At the vdW-DF-C09 level, Vac_Sn× in Sr3Ir4Sn4 (space group I-42m, tetragonal) (relative to the pure elements, supercell of 33 atoms) (remark: doubtful: it includes the strain energy of another functional's geometry) shows a formation energy of 3.43 eV. According to r2SCAN, Vac_Ni× in Ni2In3 (space group P-3m1, trigonal) (Ni-rich growth conditions) has a formation energy of 0.55 eV. At the SevenNet-0 (machine-learned potential) level, Vac_Zr× in ZrNb3C4 (space group R-3m, rhombohedral) (relative to the pure elements, supercell of 32 atoms) shows a formation energy of 5.37 eV. According to HSE06, H_i× in Ca2Rh3As (space group R-3m, rhombohedral) (relative to the pure elements, supercell of 24 atoms) (remark: doubtful: it includes the strain energy of another functional's geometry) has a formation energy of -0.24 eV.